When ZrNi2Cu3 (space group P6/mmm) is calculated with HSE03, the unit cell volume (Z = 1) is 79.96 Å³. When TaWZr2S8 (space group P3m1) is calculated with GFN1-xTB (tight binding) (remark: doubtful: it relaxed to a cell whose proportions differ from the given one's by over 8%), the unit cell volume is 228.6 Å³ and the number of formula units Z is 1.